{"compound": "Sn2CaBr6", "space_group": "C2/m", "method": "r2SCAN+rVV10", "bulk over shear modulus": 1.93, "longitudinal sound speed [km/s]": 2.71, "transverse sound speed [km/s]": 1.50, "mean sound speed [km/s]": 1.67, "Debye temperature [K]": 159, "minimum lattice thermal conductivity [W/(m K)]": 0.32}
{"compound": "ScAgSrS3", "space_group": "P21/m", "method": "r2SCAN", "bulk modulus [GPa]": 58}